First-principles data

With r²SCAN, we obtain for the (001) metavariscite AlPO$_{4}$·2H$_{2}$O surface (a half layer of H termination above O, H, O, O, PH, AlO, O, H, O and OH, from the bulk band edges) a surface ionization energy of 8.18 eV.
With HSE06, we obtain for the (010) RuPS surface (P2$_{1}$/c) (PS termination above 2 Ru, from the bulk band edges) a surface ionization energy of 5.72 eV.
With r2SCAN+rVV10, we obtain for the (110) CsFe$_{2}$Se$_{3}$ surface (Cmcm) (Se termination above Cs, from the bulk band edges) a surface ionization energy of 4.54 eV.
Calculations on the (001) surface of Y2Si4CN6 (P21/c) (ending in half a plane of N over N, from the bulk band edges) with r²SCAN yield a surface ionization energy of 5.33 eV.
Calculations on the (100) BiGaAl$_{2}$O$_{6}$ surface (C2/c) (AlO$_{2}$ termination above O, from the bulk band edges) with r²SCAN yield a surface ionization energy of 6.91 eV.
Calculations on the (100) surface of BaSnO2 (P21/c) (ending in Sn over O, from the bulk band edges) with r²SCAN yield a surface ionization energy of 4.27 eV.
With r²SCAN, we obtain for the (010) Y$_{3}$Si$_{5}$ON$_{9}$ surface (Pbcm) (SiO (out of SiON$_{2}$) termination above 2 N, from the bulk band edges) a surface ionization energy of 5.79 eV.
With HSE06, we obtain for the (100) CsSbClF$_{3}$ surface (I-42m) (a half layer of F termination above a half layer of F and Sb$_{2}$Cl, from the bulk band edges) a surface ionization energy of 6.75 eV.